First-principles data

H$_2$InO$_5$P (space group P$\bar{1}$) | DFT-r2SCAN | unit-cell volume 185.9 Å³ | number of atoms in the cell 18 | volume per atom 10.33 Å³
In$_2$Ni$_3$Pd (space group P$\bar{6}$m2) | DFT-PBE | unit-cell volume 100.8 Å³ | number of formula units Z 1
N$_3$Ta$_2$W (space group P3) | DFT-r2SCAN | unit-cell volume (Z = 2) 135.1 Å³
CuIO$_2$Sr$_2$ (space group R$\bar{3}$m) | SevenNet-l3i5 (machine-learned potential) | unit-cell volume (hexagonal axes, 18 atoms) 442.9 Å³ | volume per atom 24.61 Å³
YPb2 (space group Cmcm) | DFT-r2SCAN | unit-cell volume (Z = 4) 342.1 Å³
Co2TaSi2 (space group I4/mmm) | AM05 | unit-cell volume 123.4 Å³ | number of formula units Z 2
AsGa (space group P4$_2$/mnm) | PET-OMat-S+D3(BJ) (machine-learned potential) | unit-cell volume 194.0 Å³ | number of atoms in the cell 8
IrSi$_2$ (space group C2/m) | DFT-PBEsol | unit-cell volume 176.5 Å³ | number of formula units Z 4
CrNa$_2$O$_3$ (space group Fddd) | r2SCAN+U | unit-cell volume (96 atoms) 990.7 Å³
ordered Cd$_{0.5}$Hg$_{0.5}$Te (space group P$\bar{4}$m2) | DFT-r2SCAN | unit-cell volume 141.6 Å³ | number of atoms in the cell 4 | volume per atom 35.40 Å³
cubic CsPbCl3 (space group Pm-3m) | DFT-r2SCAN | unit-cell volume 182.7 Å³ | number of formula units Z 1
CoGePdSi (space group Pm) | DFT-PBE | unit-cell volume (Z = 2) 113.5 Å³
WSb2O6 (space group P21/c) | r2SCAN+rVV10 | unit-cell volume (Z = 2) 247.1 Å³ | volume per atom 13.73 Å³
Ge$_2$HfO$_8$Sn (space group Cm) | DFT-PBE | unit-cell volume (24 atoms) 301.0 Å³
GeIrTe (space group P2$_1$/c) | DFT-PBE | unit-cell volume (Z = 4) 248.2 Å³
GaN$_2$Y (space group R$\bar{3}$m) | optB88-vdW | unit-cell volume (hexagonal axes, Z = 3) 147.5 Å³ | volume per atom 12.29 Å³